r2SCAN+U shifted to the HSE06 gap run on LiCrVO4 (Imma) finished: theoretical excess of the optical onset over the energy gap = 0.32 eV, photon energy hν at the 10 per micron onset of direct absorption = 3.57 eV, direct-transition absorption coefficient α(589 nm) = 0.00 per μm, ideal solar cell efficiency for a 0.5 μm thick absorber with direct absorption only = 5.5 %
r2SCAN+rVV10 shifted to the HSE06 gap run on HgHfSe2 (R3m) finished: theoretical excess of the optical onset over the energy gap = 0.26 eV, photon energy hν at the 10 per micron onset of direct absorption = 2.01 eV, direct-transition absorption coefficient α(589 nm) = 18 per μm, ideal solar cell efficiency for a 0.5 μm thick absorber with direct absorption only = 20.5 %
r2SCAN+U shifted to the HSE06 gap run on MnW(PO4)2 (P21/m) finished: theoretical excess of the optical onset over the energy gap = 0.44 eV, photon energy hν at the 10 per micron onset of direct absorption = 5.32 eV, direct-transition absorption coefficient α(589 nm) = 0.10 per μm, ideal solar cell efficiency for a 0.5 μm thick absorber with direct absorption only = 7.5 %
r2SCAN shifted to the HSE06 gap+SOC run on Tl3TaSeS3 (R3m) finished: theoretical excess of the optical onset over the energy gap = 0.18 eV, photon energy hν at the 10 per micron onset of direct absorption = 3.01 eV, direct-transition absorption coefficient α(589 nm) = 0.00 per μm, ideal solar cell efficiency for a 0.5 μm thick absorber with direct absorption only = 10.2 %
r2SCAN+rVV10 shifted to the HSE06 gap run on HgHfS2 (R3m) finished: theoretical excess of the optical onset over the energy gap = 0.35 eV, photon energy hν at the 10 per micron onset of direct absorption = 2.29 eV, direct-transition absorption coefficient α(589 nm) = 7.0 per μm, ideal solar cell efficiency for a 0.5 μm thick absorber with direct absorption only = 8.3 %
r2SCAN shifted to the HSE06 gap run on Tl2AgNp3O12 (R-3m) finished: theoretical excess of the optical onset over the energy gap = 0.60 eV, photon energy hν at the 10 per micron onset of direct absorption = 3.06 eV, direct-transition absorption coefficient α(589 nm) = 0.00 per μm, ideal solar cell efficiency for a 0.5 μm thick absorber with direct absorption only = 8.8 %
r2SCAN shifted to the HSE06 gap run on Na3MnH7 (Fmm2) finished: theoretical excess of the optical onset over the energy gap = 1.17 eV, photon energy hν at the 10 per micron onset of direct absorption = 5.92 eV, direct-transition absorption coefficient α(589 nm) = 0.00 per μm, ideal solar cell efficiency for a 0.5 μm thick absorber with direct absorption only = 0.3 %
r2SCAN+rVV10 shifted to the HSE06 gap run on YAs3S6 (P21/m) finished: theoretical excess of the optical onset over the energy gap = 0.49 eV, photon energy hν at the 10 per micron onset of direct absorption = 2.42 eV, direct-transition absorption coefficient α(589 nm) = 4.0 per μm, ideal solar cell efficiency for a 0.5 μm thick absorber with direct absorption only = 20.6 %
r2SCAN shifted to the HSE06 gap run on CaScGa (Pnma) finished: theoretical excess of the optical onset over the energy gap = 0.11 eV, photon energy hν at the 10 per micron onset of direct absorption = 0.74 eV, direct-transition absorption coefficient α(589 nm) = 72 per μm, ideal solar cell efficiency for a 0.5 μm thick absorber with direct absorption only = 11.0 %
r2SCAN shifted to the HSE06 gap+SOC run on Sr2CdBiSb (Cmc21) finished: theoretical excess of the optical onset over the energy gap = 0.00 eV, photon energy hν at the 10 per micron onset of direct absorption = 1.77 eV, direct-transition absorption coefficient α(589 nm) = 20 per μm, ideal solar cell efficiency for a 0.5 μm thick absorber with direct absorption only = 6.4 %
r2SCAN+rVV10 shifted to the HSE06 gap run on CuAsS2 (Pnma) finished: theoretical excess of the optical onset over the energy gap = 0.04 eV, photon energy hν at the 10 per micron onset of direct absorption = 2.27 eV, direct-transition absorption coefficient α(589 nm) = 7.5 per μm, ideal solar cell efficiency for a 0.5 μm thick absorber with direct absorption only = 31.3 %
r2SCAN shifted to the HSE06 gap run on Cu2ZrTeSe2 (C2/m) finished: theoretical excess of the optical onset over the energy gap = 0.31 eV, photon energy hν at the 10 per micron onset of direct absorption = 1.51 eV, direct-transition absorption coefficient α(589 nm) = 21 per μm, ideal solar cell efficiency for a 0.5 μm thick absorber with direct absorption only = 13.0 %
r2SCAN+rVV10 shifted to the HSE06 gap run on Ag2ScAlSe4 (Pmn21) finished: theoretical excess of the optical onset over the energy gap = 0.27 eV, photon energy hν at the 10 per micron onset of direct absorption = 3.35 eV, direct-transition absorption coefficient α(589 nm) = 0.00 per μm, ideal solar cell efficiency for a 0.5 μm thick absorber with direct absorption only = 4.8 %
r2SCAN shifted to the HSE06 gap run on Sr2LaOsO6 (P21/c) finished: theoretical excess of the optical onset over the energy gap = 0.50 eV, photon energy hν at the 10 per micron onset of direct absorption = 2.99 eV, direct-transition absorption coefficient α(589 nm) = 0.00 per μm, ideal solar cell efficiency for a 0.5 μm thick absorber with direct absorption only = 5.4 %
r2SCAN+rVV10 shifted to the HSE06 gap run on TlLuS2 (P63/mmc) finished: theoretical excess of the optical onset over the energy gap = 1.47 eV, photon energy hν at the 10 per micron onset of direct absorption = 3.66 eV, direct-transition absorption coefficient α(589 nm) = 0.00 per μm, ideal solar cell efficiency for a 0.5 μm thick absorber with direct absorption only = 1.4 %
r2SCAN shifted to the HSE06 gap run on Cu2ZnSiTeSe3 (Cm) finished: theoretical excess of the optical onset over the energy gap = 0.14 eV, photon energy hν at the 10 per micron onset of direct absorption = 2.47 eV, direct-transition absorption coefficient α(589 nm) = 5.8 per μm, ideal solar cell efficiency for a 0.5 μm thick absorber with direct absorption only = 28.9 %